LiLa4CoO8 (Cmmm)
functional: r2SCAN+U
isochoric heat capacity C_V at T = 50 K: 59 J/(mol K)
isochoric heat capacity C_V at T = 100 K: 143 J/(mol K)
isochoric heat capacity C_V at T = 200 K: 242 J/(mol K)
isochoric heat capacity C_V at T = 298 K: 288 J/(mol K)
isochoric heat capacity C_V at T = 600 K: 330 J/(mol K)
isochoric heat capacity C_V at T = 1000 K: 342 J/(mol K)

CaPd(CO3)2 (No. 148)
functional: DFT (r2SCAN)
isochoric heat capacity C_V at T = 50 K: 28 J/(mol K)
isochoric heat capacity C_V at T = 100 K: 76 J/(mol K)
isochoric heat capacity C_V at T = 200 K: 129 J/(mol K)
isochoric heat capacity C_V at T = 298 K: 158 J/(mol K)
isochoric heat capacity C_V at T = 600 K: 207 J/(mol K)
isochoric heat capacity C_V at T = 1000 K: 231 J/(mol K)

Rb3Co(CN)6 (No. 14)
functional: DFT (r2SCAN)
isochoric heat capacity C_V at T = 50 K: 107 J/(mol K)
isochoric heat capacity C_V at T = 100 K: 174 J/(mol K)
isochoric heat capacity C_V at T = 200 K: 254 J/(mol K)
isochoric heat capacity C_V at T = 298 K: 296 J/(mol K)
isochoric heat capacity C_V at T = 600 K: 341 J/(mol K)
isochoric heat capacity C_V at T = 1000 K: 366 J/(mol K)

mercury tungsten oxide (Hg2WO4) (No. 15)
functional: r2SCAN+rVV10
isochoric heat capacity C_V at T = 50 K: 49.0 J/(mol K)
isochoric heat capacity C_V at T = 100 K: 81.9 J/(mol K)
isochoric heat capacity C_V at T = 200 K: 119.7 J/(mol K)
isochoric heat capacity C_V at T = 298 K: 139.3 J/(mol K)
isochoric heat capacity C_V at T = 600 K: 163.1 J/(mol K)
isochoric heat capacity C_V at T = 1000 K: 170.1 J/(mol K)

Sr2VN3 (C2/c)
functional: DFT (r2SCAN)
isochoric heat capacity C_V at T = 50 K: 25.8 J/(mol K)
isochoric heat capacity C_V at T = 100 K: 60.0 J/(mol K)
isochoric heat capacity C_V at T = 200 K: 97.8 J/(mol K)
isochoric heat capacity C_V at T = 298 K: 117.0 J/(mol K)
isochoric heat capacity C_V at T = 600 K: 138.6 J/(mol K)
isochoric heat capacity C_V at T = 1000 K: 145.2 J/(mol K)

barium palladium oxide (BaPd2O3) (No. 141)
functional: DFT (r2SCAN)
isochoric heat capacity C_V at T = 50 K: 34.8 J/(mol K)
isochoric heat capacity C_V at T = 100 K: 66.0 J/(mol K)
isochoric heat capacity C_V at T = 200 K: 102.0 J/(mol K)
isochoric heat capacity C_V at T = 298 K: 121.2 J/(mol K)
isochoric heat capacity C_V at T = 600 K: 141.0 J/(mol K)
isochoric heat capacity C_V at T = 1000 K: 146.4 J/(mol K)

M-type LuTaO4 (C2/c)
functional: DFT (r2SCAN)
isochoric heat capacity C_V at T = 50 K: 20.4 J/(mol K)
isochoric heat capacity C_V at T = 100 K: 50.4 J/(mol K)
isochoric heat capacity C_V at T = 200 K: 90.6 J/(mol K)
isochoric heat capacity C_V at T = 298 K: 113.4 J/(mol K)
isochoric heat capacity C_V at T = 600 K: 138.0 J/(mol K)
isochoric heat capacity C_V at T = 1000 K: 145.2 J/(mol K)

francium potassium hydride (FrK4H5) (No. 12)
functional: r2SCAN+rVV10
isochoric heat capacity C_V at T = 50 K: 78 J/(mol K)
isochoric heat capacity C_V at T = 100 K: 113 J/(mol K)
isochoric heat capacity C_V at T = 200 K: 157 J/(mol K)
isochoric heat capacity C_V at T = 298 K: 190 J/(mol K)
isochoric heat capacity C_V at T = 600 K: 230 J/(mol K)
isochoric heat capacity C_V at T = 1000 K: 242 J/(mol K)

zinc beryllium telluride (ZnBeTe2) (No. 122)
functional: r2SCAN+rVV10
isochoric heat capacity C_V at T = 50 K: 32.8 J/(mol K)
isochoric heat capacity C_V at T = 100 K: 58.8 J/(mol K)
isochoric heat capacity C_V at T = 200 K: 80.8 J/(mol K)
isochoric heat capacity C_V at T = 298 K: 89.6 J/(mol K)
isochoric heat capacity C_V at T = 600 K: 96.8 J/(mol K)
isochoric heat capacity C_V at T = 1000 K: 98.8 J/(mol K)

C10H8Cl2MnN2 (No. 50)
functional: r2SCAN+rVV10
isochoric heat capacity C_V at T = 50 K: 55 J/(mol K)
isochoric heat capacity C_V at T = 100 K: 115 J/(mol K)
isochoric heat capacity C_V at T = 200 K: 179 J/(mol K)
isochoric heat capacity C_V at T = 298 K: 235 J/(mol K)
isochoric heat capacity C_V at T = 600 K: 373 J/(mol K)
isochoric heat capacity C_V at T = 1000 K: 460 J/(mol K)

barium iridium boride (BaIr2B2) (No. 139)
functional: DFT (r2SCAN)
isochoric heat capacity C_V at T = 50 K: 33.5 J/(mol K)
isochoric heat capacity C_V at T = 100 K: 60.5 J/(mol K)
isochoric heat capacity C_V at T = 200 K: 87.5 J/(mol K)
isochoric heat capacity C_V at T = 298 K: 102.5 J/(mol K)
isochoric heat capacity C_V at T = 600 K: 118.0 J/(mol K)
isochoric heat capacity C_V at T = 1000 K: 122.0 J/(mol K)

SrGeMoO5 (No. 15)
functional: r2SCAN+U
isochoric heat capacity C_V at T = 50 K: 24.0 J/(mol K)
isochoric heat capacity C_V at T = 100 K: 65.6 J/(mol K)
isochoric heat capacity C_V at T = 200 K: 123.2 J/(mol K)
isochoric heat capacity C_V at T = 298 K: 152.8 J/(mol K)
isochoric heat capacity C_V at T = 600 K: 184.8 J/(mol K)
isochoric heat capacity C_V at T = 1000 K: 193.6 J/(mol K)

CaZrSi2O7 (No. 5)
functional: DFT (r2SCAN)
isochoric heat capacity C_V at T = 50 K: 23 J/(mol K)
isochoric heat capacity C_V at T = 100 K: 69 J/(mol K)
isochoric heat capacity C_V at T = 200 K: 141 J/(mol K)
isochoric heat capacity C_V at T = 298 K: 185 J/(mol K)
isochoric heat capacity C_V at T = 600 K: 242 J/(mol K)
isochoric heat capacity C_V at T = 1000 K: 261 J/(mol K)

ThCr2Si2-type SrCo2Si2
functional: DFT (r2SCAN)
isochoric heat capacity C_V at T = 50 K: 19.5 J/(mol K)
isochoric heat capacity C_V at T = 100 K: 55.0 J/(mol K)
isochoric heat capacity C_V at T = 200 K: 94.5 J/(mol K)
isochoric heat capacity C_V at T = 298 K: 109.0 J/(mol K)
isochoric heat capacity C_V at T = 600 K: 120.5 J/(mol K)
isochoric heat capacity C_V at T = 1000 K: 123.0 J/(mol K)

lanthanum cobalt chromium oxide (La2CoCrO6) (No. 14)
functional: r2SCAN+U
isochoric heat capacity C_V at T = 50 K: 28 J/(mol K)
isochoric heat capacity C_V at T = 100 K: 79 J/(mol K)
isochoric heat capacity C_V at T = 200 K: 157 J/(mol K)
isochoric heat capacity C_V at T = 298 K: 196 J/(mol K)
isochoric heat capacity C_V at T = 600 K: 234 J/(mol K)
isochoric heat capacity C_V at T = 1000 K: 243 J/(mol K)

Ca2HfSnO6 (P21/c)
functional: DFT (r2SCAN)
isochoric heat capacity C_V at T = 50 K: 27 J/(mol K)
isochoric heat capacity C_V at T = 100 K: 84 J/(mol K)
isochoric heat capacity C_V at T = 200 K: 160 J/(mol K)
isochoric heat capacity C_V at T = 298 K: 198 J/(mol K)
isochoric heat capacity C_V at T = 600 K: 234 J/(mol K)
isochoric heat capacity C_V at T = 1000 K: 243 J/(mol K)

cesium iridium oxide (Cs4IrO4) (No. 12)
functional: DFT (r2SCAN)
isochoric heat capacity C_V at T = 50 K: 99.0 J/(mol K)
isochoric heat capacity C_V at T = 100 K: 144.0 J/(mol K)
isochoric heat capacity C_V at T = 200 K: 181.8 J/(mol K)
isochoric heat capacity C_V at T = 298 K: 198.9 J/(mol K)
isochoric heat capacity C_V at T = 600 K: 216.9 J/(mol K)
isochoric heat capacity C_V at T = 1000 K: 221.4 J/(mol K)

yttrium aluminum oxide (Y6Al2O) (No. 225)
functional: DFT (r2SCAN)
isochoric heat capacity C_V at T = 50 K: 76.5 J/(mol K)
isochoric heat capacity C_V at T = 100 K: 151.2 J/(mol K)
isochoric heat capacity C_V at T = 200 K: 198.9 J/(mol K)
isochoric heat capacity C_V at T = 298 K: 212.4 J/(mol K)
isochoric heat capacity C_V at T = 600 K: 221.4 J/(mol K)
isochoric heat capacity C_V at T = 1000 K: 223.2 J/(mol K)

Li5Sn2 (R-3m)
functional: DFT (r2SCAN)
isochoric heat capacity C_V at T = 50 K: 37.8 J/(mol K)
isochoric heat capacity C_V at T = 100 K: 82.6 J/(mol K)
isochoric heat capacity C_V at T = 200 K: 136.5 J/(mol K)
isochoric heat capacity C_V at T = 298 K: 155.4 J/(mol K)
isochoric heat capacity C_V at T = 600 K: 169.4 J/(mol K)
isochoric heat capacity C_V at T = 1000 K: 172.9 J/(mol K)

CaSnB2S6 (No. 148)
functional: DFT (r2SCAN)
isochoric heat capacity C_V at T = 50 K: 54 J/(mol K)
isochoric heat capacity C_V at T = 100 K: 114 J/(mol K)
isochoric heat capacity C_V at T = 200 K: 174 J/(mol K)
isochoric heat capacity C_V at T = 298 K: 202 J/(mol K)
isochoric heat capacity C_V at T = 600 K: 233 J/(mol K)
isochoric heat capacity C_V at T = 1000 K: 243 J/(mol K)

silver gallium tin selenide (AgGaSnSe4) (No. 82)
functional: r2SCAN+rVV10
isochoric heat capacity C_V at T = 50 K: 72.1 J/(mol K)
isochoric heat capacity C_V at T = 100 K: 123.2 J/(mol K)
isochoric heat capacity C_V at T = 200 K: 157.5 J/(mol K)
isochoric heat capacity C_V at T = 298 K: 166.6 J/(mol K)
isochoric heat capacity C_V at T = 600 K: 172.2 J/(mol K)
isochoric heat capacity C_V at T = 1000 K: 173.6 J/(mol K)

sodium chromium oxide (Na2CrO4) (No. 63)
functional: DFT (r2SCAN)
isochoric heat capacity C_V at T = 50 K: 34.3 J/(mol K)
isochoric heat capacity C_V at T = 100 K: 72.8 J/(mol K)
isochoric heat capacity C_V at T = 200 K: 113.4 J/(mol K)
isochoric heat capacity C_V at T = 298 K: 133.7 J/(mol K)
isochoric heat capacity C_V at T = 600 K: 159.6 J/(mol K)
isochoric heat capacity C_V at T = 1000 K: 168.7 J/(mol K)
experimental value: heat capacity = 142.3 J/(mol K) (298 K)

V3Si2O8 (No. 7)
functional: r2SCAN+U
isochoric heat capacity C_V at T = 50 K: 13 J/(mol K)
isochoric heat capacity C_V at T = 100 K: 60 J/(mol K)
isochoric heat capacity C_V at T = 200 K: 156 J/(mol K)
isochoric heat capacity C_V at T = 298 K: 216 J/(mol K)
isochoric heat capacity C_V at T = 600 K: 287 J/(mol K)
isochoric heat capacity C_V at T = 1000 K: 309 J/(mol K)

ordered Mg0.4Cd0.6Se (No. 119)
functional: r2SCAN+rVV10
isochoric heat capacity C_V at T = 50 K: 18.8 J/(mol K)
isochoric heat capacity C_V at T = 100 K: 33.6 J/(mol K)
isochoric heat capacity C_V at T = 200 K: 44.2 J/(mol K)
isochoric heat capacity C_V at T = 298 K: 47.2 J/(mol K)
isochoric heat capacity C_V at T = 600 K: 49.2 J/(mol K)
isochoric heat capacity C_V at T = 1000 K: 49.6 J/(mol K)

copper indium sulfide (CuIn5S8) (No. 216)
functional: DFT (r2SCAN)
isochoric heat capacity C_V at T = 50 K: 95 J/(mol K)
isochoric heat capacity C_V at T = 100 K: 199 J/(mol K)
isochoric heat capacity C_V at T = 200 K: 293 J/(mol K)
isochoric heat capacity C_V at T = 298 K: 322 J/(mol K)
isochoric heat capacity C_V at T = 600 K: 342 J/(mol K)
isochoric heat capacity C_V at T = 1000 K: 347 J/(mol K)

Ba3MgGeN4 (No. 52)
functional: DFT (r2SCAN)
isochoric heat capacity C_V at T = 50 K: 54.0 J/(mol K)
isochoric heat capacity C_V at T = 100 K: 101.7 J/(mol K)
isochoric heat capacity C_V at T = 200 K: 159.3 J/(mol K)
isochoric heat capacity C_V at T = 298 K: 187.2 J/(mol K)
isochoric heat capacity C_V at T = 600 K: 213.3 J/(mol K)
isochoric heat capacity C_V at T = 1000 K: 220.5 J/(mol K)

CuGeAsSe (No. 160)
functional: DFT (r2SCAN)
isochoric heat capacity C_V at T = 50 K: 30.8 J/(mol K)
isochoric heat capacity C_V at T = 100 K: 63.6 J/(mol K)
isochoric heat capacity C_V at T = 200 K: 87.6 J/(mol K)
isochoric heat capacity C_V at T = 298 K: 94.0 J/(mol K)
isochoric heat capacity C_V at T = 600 K: 98.4 J/(mol K)
isochoric heat capacity C_V at T = 1000 K: 99.2 J/(mol K)

calcium manganese fluoride (Ca4MnF10) (No. 166)
functional: r2SCAN+U
isochoric heat capacity C_V at T = 50 K: 42 J/(mol K)
isochoric heat capacity C_V at T = 100 K: 150 J/(mol K)
isochoric heat capacity C_V at T = 200 K: 280 J/(mol K)
isochoric heat capacity C_V at T = 298 K: 327 J/(mol K)
isochoric heat capacity C_V at T = 600 K: 362 J/(mol K)
isochoric heat capacity C_V at T = 1000 K: 369 J/(mol K)

Cu2GeO3 (Cc)
functional: DFT (r2SCAN)
isochoric heat capacity C_V at T = 50 K: 36.6 J/(mol K)
isochoric heat capacity C_V at T = 100 K: 66.6 J/(mol K)
isochoric heat capacity C_V at T = 200 K: 100.2 J/(mol K)
isochoric heat capacity C_V at T = 298 K: 118.8 J/(mol K)
isochoric heat capacity C_V at T = 600 K: 139.8 J/(mol K)
isochoric heat capacity C_V at T = 1000 K: 145.8 J/(mol K)

ordered Ge0.5Si0.5 (No. 51)
functional: DFT (r2SCAN)
isochoric heat capacity C_V at T = 50 K: 4.2 J/(mol K)
isochoric heat capacity C_V at T = 100 K: 10.4 J/(mol K)
isochoric heat capacity C_V at T = 200 K: 18.2 J/(mol K)
isochoric heat capacity C_V at T = 298 K: 21.4 J/(mol K)
isochoric heat capacity C_V at T = 600 K: 24.0 J/(mol K)
isochoric heat capacity C_V at T = 1000 K: 24.6 J/(mol K)

In7S10 (R32)
functional: r2SCAN+rVV10
isochoric heat capacity C_V at T = 50 K: 138 J/(mol K)
isochoric heat capacity C_V at T = 100 K: 241 J/(mol K)
isochoric heat capacity C_V at T = 200 K: 350 J/(mol K)
isochoric heat capacity C_V at T = 298 K: 388 J/(mol K)
isochoric heat capacity C_V at T = 600 K: 415 J/(mol K)
isochoric heat capacity C_V at T = 1000 K: 420 J/(mol K)

MnTeSe4 (No. 12)
functional: r2SCAN+rVV10
isochoric heat capacity C_V at T = 50 K: 57.6 J/(mol K)
isochoric heat capacity C_V at T = 100 K: 108.6 J/(mol K)
isochoric heat capacity C_V at T = 200 K: 136.8 J/(mol K)
isochoric heat capacity C_V at T = 298 K: 143.4 J/(mol K)
isochoric heat capacity C_V at T = 600 K: 148.2 J/(mol K)
isochoric heat capacity C_V at T = 1000 K: 148.8 J/(mol K)